{"formula": "Sr2HfO4", "sg": "Pbam, orthorhombic", "xc": "r2SCAN", "heat of formation [eV atom⁻¹]": -3.41}
{"formula": "Cu3Mn5O12", "sg": "Im-3", "xc": "r²SCAN+U", "heat of formation [eV atom⁻¹]": -1.53}
{"formula": "Zr3MoAl2N2", "sg": "P3m1, trigonal", "xc": "MACE-MPA-0 (machine-learned potential)", "heat of formation [eV atom⁻¹]": -0.84}
{"formula": "NiIrZnAl", "sg": "R3m, rhombohedral", "xc": "r2SCAN", "heat of formation [eV atom⁻¹]": -0.58}
{"formula": "TlAlTe2", "sg": "I4/mcm, tetragonal", "xc": "HSEsol", "heat of formation [eV atom⁻¹]": -0.54}
{"formula": "Ge23Si4", "sg": "Imma, orthorhombic", "xc": "r²SCAN+rVV10", "heat of formation [eV atom⁻¹]": 0.00}
{"formula": "MgScO(BO3)", "sg": "Cm, monoclinic", "xc": "PBE", "heat of formation [eV atom⁻¹]": -2.94}
{"formula": "ZnBe2N2", "sg": "I4/mmm, tetragonal", "xc": "r²SCAN+rVV10", "heat of formation [eV atom⁻¹]": -0.82}
{"formula": "NbWSi4", "sg": "P4/mmm, tetragonal", "xc": "PET-OMAD-S (machine-learned potential)", "heat of formation [eV atom⁻¹]": -0.51}
{"formula": "BaSn3O4", "case": "sheet", "xc": "PBE", "remark": "doubtful: it includes the strain energy of another functional's geometry", "heat of formation [eV atom⁻¹]": -1.50}
{"formula": "BaCa2I3Br3", "sg": "P2/m, monoclinic", "xc": "PBE", "heat of formation [eV atom⁻¹]": -1.89}
{"formula": "Zr2CB", "sg": "P-3m1, trigonal", "xc": "PET-OMat-S (machine-learned potential)", "heat of formation [eV atom⁻¹]": -0.59}